We ran DFT-r2SCAN on Sr(AsF6)2 (space group Pm-3m) and found that its E_f is -2.63 eV per atom.
We ran DFT-PBEsol on Ca3ZnAl3In2 (space group P-62m) and found that its electronic density of states near the Fermi level (within about 0.2 eV) is 0.402 states/eV per atom, its Hill-averaged shear modulus GH is 31.12 GPa, its polycrystalline Young's modulus (Hill) is 77.63 GPa, its second-order elastic constant C11 is 83.97 GPa, its second-order elastic constant C12 is 25.72 GPa and its second-order elastic constant C13 is 42.91 GPa.